Simulation summary

r2SCAN+rVV10 run on Pm-3m LaSn3(100) on R-3 BaSnF6(01-12) (remark: this method failed a lab check: work of separation) finished: work per unit area to separate the interface into two free surfaces = 1.47 J m⁻²
r2SCAN+rVV10 run on HfSe3(001) on a PbSe(110) substrate finished: work per unit area to separate the interface into two free surfaces = 0.31 J m⁻², shortest film–substrate distance = 3.52 Å, interfacial dipole = -0.03 eV
r2SCAN+rVV10 run on GaSe(0001) [P63/mmc] on a trigonal Si3N4(10-10) substrate finished: work per unit area to separate the interface into two free surfaces = 0.49 J m⁻², shortest film–substrate distance = 2.56 Å, interfacial dipole = -1.05 eV
r2SCAN+rVV10 run on P21/c ZnAs2(100) on Fm-3m LiBr(100) finished: work per unit area to separate the interface into two free surfaces = 0.29 J m⁻², shortest film–substrate distance = 2.78 Å, interfacial dipole = -0.10 eV
r2SCAN+rVV10 run on TiN(100) on a PdSb2(100) substrate, fit 2 finished: work per unit area to separate the interface into two free surfaces = 0.907 J m⁻², shortest film–substrate distance = 2.92 Å, work function of TiN minus that of PdSb2 = -1.76 eV
r2SCAN+rVV10 run on CaO(100) on a Gd3Ga5O12(110) substrate finished: work per unit area to separate the interface into two free surfaces = 1.56 J m⁻², shortest film–substrate distance = 1.86 Å, interfacial dipole = -0.69 eV
r2SCAN+rVV10 run on Sb2Te3(0001) on an InAs(111)A substrate finished: work per unit area to separate the interface into two free surfaces = 0.401 J m⁻², shortest film–substrate distance = 3.15 Å
r2SCAN+rVV10 run on PrN(100) on an AlN(10-10) substrate, fit 2 finished: work per unit area to separate the interface into two free surfaces = 1.52 J m⁻², shortest film–substrate distance = 1.95 Å, interfacial dipole = -1.87 eV
r2SCAN+rVV10 run on Pm-3m PdCu3(100) on P63/mmc GaS(0001) (remark: this method failed a lab check: work of separation) finished: work per unit area to separate the interface into two free surfaces = 0.87 J m⁻²
r2SCAN+rVV10 run on Pm-3m TbZn(110) on C2/m CuAl(11-2) finished: work per unit area to separate the interface into two free surfaces = 2.71 J m⁻², shortest film–substrate distance = 2.49 Å, work function of TbZn minus that of CuAl = -0.731 eV
r2SCAN+rVV10 run on hexagonal CdS(10-10) on an Y2Ge2O7(100) substrate finished: work per unit area to separate the interface into two free surfaces = 0.97 J m⁻², shortest film–substrate distance = 2.24 Å, interfacial dipole = -0.49 eV
r2SCAN+rVV10 run on MoSi2(110) on a Co2FeSi(111) substrate finished: work per unit area to separate the interface into two free surfaces = 4.62 J m⁻², shortest film–substrate distance = 2.23 Å, work function of MoSi2 minus that of Co2FeSi = -0.476 eV
r2SCAN+rVV10 run on Rh(100) on an AgTcO4(001) substrate (remark: this method failed a lab check: work of separation) finished: work per unit area to separate the interface into two free surfaces = 1.58 J m⁻²
r2SCAN+rVV10 run on Mo(110) on an Ag3Sn(100) substrate finished: work per unit area to separate the interface into two free surfaces = 3.15 J m⁻², shortest film–substrate distance = 2.80 Å, work function of Mo minus that of Ag3Sn = 0.157 eV
r2SCAN+rVV10 run on rock-salt NbN(100) on an AlNbO4(110) substrate (remark: this method failed a lab check: work of separation) finished: work per unit area to separate the interface into two free surfaces = 1.40 J m⁻²
r2SCAN+rVV10 run on Mo5Si3(100) on a ZrGeO4(001) substrate (remark: this method failed a lab check: work of separation) finished: work per unit area to separate the interface into two free surfaces = 2.00 J m⁻²